{"formula": "horváthite-(Y) (NaYCO₃F₂)", "xc": "r²SCAN shifted to the HSE06 gap", "refractive index extrapolated to infinite wavelength": 1.56, "electronic dielectric constant": 2.42, "real part of the complex refractive index at 589 nm": 1.57, "birefringence in the long-wavelength limit": 0.145, "Δn at 589 nm": 0.154, "Abbe number": 69, "lab value": "refractive index 1.622 (at 589 nm, greatest principal value)"}
{"formula": "GaAu₂Sr", "sg": "No. 166", "xc": "DFT-r2SCAN", "D(E_F) [per eV per atom]": 0.40}